{"compound": "tetragonal ZnPbSb2", "space_group": "I-42d, no. 122", "method": "r2SCAN+rVV10", "unit cell volume [Å³]": 518.7, "number of formula units Z": 4}
{"compound": "trigonal HgBiP", "space_group": "P3m1, no. 156", "method": "GGA-PBEsol", "unit cell volume [Å³]": 74.37, "number of atoms in the cell": 3}
{"compound": "tetragonal Pt2Si (diplatinum silicide)", "space_group": "I4/mmm, no. 139", "method": "LAK", "unit cell volume [Å³]": 95.17, "number of atoms in the cell": 6}
{"compound": "trigonal Ba3Sn8", "space_group": "P-3m1, no. 164", "method": "DFT-LDA", "unit cell volume [Å³]": 384.1, "number of atoms in the cell": 11, "volume per atom [Å³]": 34.92}
{"compound": "BaRhPdSb2", "space_group": "P4/nmm", "method": "r²SCAN", "unit cell volume (10 atoms) [Å³]": 240.2}
{"compound": "cubic Mo6IrAl", "space_group": "Pm-3, no. 200", "method": "vdW-DF-cx", "unit cell volume (8 atoms) [Å³]": 121.5}
{"compound": "InBF4", "space_group": "P-43m", "method": "r2SCAN+rVV10", "unit cell volume (6 atoms) [Å³]": 99.48}
{"compound": "orthorhombic iridium monosilicide", "method": "GGA-PBEsol", "unit cell volume [Å³]": 112.2, "number of formula units Z": 4, "volume per atom [Å³]": 14.02}
{"compound": "orthorhombic HfWSi", "space_group": "Pnma, no. 62", "method": "r2SCAN+rVV10", "unit cell volume [Å³]": 195.5, "number of formula units Z": 4}
{"compound": "tetragonal Hf5Au3", "space_group": "P4/mmm, no. 123", "method": "PET-MAD-S 1.6 (machine-learned potential)", "unit cell volume (Z = 1) [Å³]": 160.0}
{"compound": "NiAs-type NbS", "space_group": "P63/mmc", "method": "r²SCAN", "unit cell volume (Z = 2) [Å³]": 62.30, "volume per atom [Å³]": 15.58}
{"compound": "monoclinic SiSe2F5", "space_group": "C2/m, no. 12", "method": "r2SCAN+D3(BJ)", "unit cell volume [Å³]": 250.4, "number of atoms in the cell": 16}
{"compound": "InCuS2", "space_group": "P3m1", "method": "BLYP", "unit cell volume (4 atoms) [Å³]": 86.12}
{"compound": "ZrCrSi4C6", "space_group": "Pmm2", "method": "MACE-MPA-0 (machine-learned potential)", "unit cell volume (12 atoms) [Å³]": 135.6}
{"compound": "tetragonal Nb5MoPt2", "space_group": "P-4m2, no. 115", "method": "SevenNet-0 (machine-learned potential)", "unit cell volume [Å³]": 138.7, "number of atoms in the cell": 8}
{"compound": "B2 TiRu", "space_group": "Pm-3m, no. 221", "method": "MACE-MPA-0 (machine-learned potential)", "unit cell volume (2 atoms) [Å³]": 29.13, "volume per atom [Å³]": 14.56}